Calculated properties

NbTiKO5 in P21/m, No. 11 was studied in r2SCAN, where its net magnetic moment μ equals 0.00 μB per atom.

Within r2SCAN+U, Ba4Ni3O9 in P-6m2 is found to have a net magnetic moment μ of 0.00 μB per atom.

Ce3B14 in Cmmm, No. 65 was studied in PBE, where its net magnetic moment μ equals 0.00 μB per atom.

Cu2GdLiF8 in I422, No. 97 was studied in r2SCAN (remark: the magnetic order is undecided), where its net magnetic moment μ equals 0.42 μB per atom.